DFT results

r²SCAN+U+rVV10 predicts that Fe2GeI8 (space group #12) has a heat of formation of -0.24 eV per atom.
LAK gives Li2Mg2TlGaO6 (space group C2) (remark: doubtful: it includes the strain energy of another functional's geometry) a heat of formation of -2.12 eV per atom.
r²SCAN+rVV10 gives CaGeO2(O2) (space group #14) a heat of formation of -2.08 eV per atom.
PET-OMAD-S (machine-learned potential) predicts that LaYGaSi (space group #216) has a heat of formation of -0.57 eV per atom.
PBEsol predicts that Sc5In2N7 (space group #12) (ordered, space group C2/m, 33% unlike pairs) has a heat of formation of -1.42 eV per atom.
PBEsol gives Hf4SiGe3 (space group #221) a heat of formation of -0.63 eV per atom.
r2SCAN predicts that Mg8Ru4Al3In (space group Imm2) has a heat of formation of -0.19 eV per atom.
r²SCAN+rVV10 predicts that Sc2PBrCl (space group #156) has a heat of formation of -2.02 eV per atom.
r2SCAN predicts that Pt2AlO2 (space group #164) has a heat of formation of -1.57 eV per atom.
r2SCAN gives CdPtF6 (space group #148) a heat of formation of -1.92 eV per atom.
r2SCAN predicts that SrSc2O2 (space group I4/mmm) has a heat of formation of -2.47 eV per atom.
r²SCAN+rVV10 gives C11H16N3O8P (space group #2) a heat of formation of -0.26 eV per atom.
r2SCAN predicts that PbWO3(SeO3) (space group #2) has a heat of formation of -1.67 eV per atom.
SCAN gives A-type Pr2O3 (space group #164) a heat of formation of -3.61 eV per atom. Measurements on Pr2O3 (P-3m1) find a formation enthalpy of -432.5 kcal/mol (hexagonal, 298 K).
r²SCAN+U gives Li2NiMn3O8 (space group #212) a heat of formation of -1.97 eV per atom.
r2SCAN predicts that Ag2SbAsSe4 (space group #74) has a heat of formation of -0.14 eV per atom.
r2SCAN predicts that HfMoSb4 (space group #8) has a heat of formation of -0.24 eV per atom.
PBEsol+D3 predicts that MgInP (space group #156) (remark: doubtful: it includes the strain energy of another functional's geometry) has a heat of formation of -0.29 eV per atom.
LDA predicts that Ge2Bi2S5 (space group #164) (ordered, space group P-3m1, 14% unlike pairs) (remark: doubtful: it includes the strain energy of another functional's geometry) has a heat of formation of -0.41 eV per atom.
r2SCAN predicts that La3Pd2Si3 (space group #63) has a heat of formation of -0.94 eV per atom.
r²SCAN+rVV10 predicts that Ti3S2Se4 (space group #156) has a heat of formation of -1.41 eV per atom.
PBEsol predicts that ScZr2In (space group #139) has a heat of formation of -0.29 eV per atom.
MACE-MPA-0 (machine-learned potential) predicts that Cs2RbNbSe3Te (space group Cm) has a heat of formation of -1.06 eV per atom.
PBEsol gives Pd8SnPb3 (space group #6) a heat of formation of -0.32 eV per atom.